Y2O2Te in I4/mmm by DFT (r2SCAN) => total magnetic moment 0.00 μB/formula unit
W2ReOs4BeB2 in Cmc21 by DFT (r2SCAN) => total magnetic moment 0.00 μB per formula unit
La8In3Sn in Pmmn by DFT (r2SCAN) => net magnetic moment 4.54 μB/formula unit
ZnBe2N2 in Pnma by DFT (r2SCAN) => magnetic moment per formula unit 0.00 μB
trirutile WV₂O₆ by r2SCAN+U => total magnetic moment 0.00 μB/formula unit
Ni₉TiSc₂ in R3̄m by DFT (PBE) => total spin moment 0.00 μB/formula unit
K3NaCr2O8 in P-3m1 by DFT (r2SCAN) => magnetic moment 0.00 μB per formula unit
orthorhombic lutetium manganite by r2SCAN+U+rVV10 => magnetic moment 4.0 μB per formula unit